r²SCAN gives Bi2MgO4 (C2/m) an optical dielectric constant entering the Fröhlich polaron model of 4.85, a static dielectric constant used in the polaron calculation of 27.6 and a ⟨ħω_LO⟩ of 54 meV. perturbation theory for the dielectric response (r2SCAN) gives CsTeF5 (Pnma) an optical dielectric constant entering the Fröhlich polaron model of 2.29.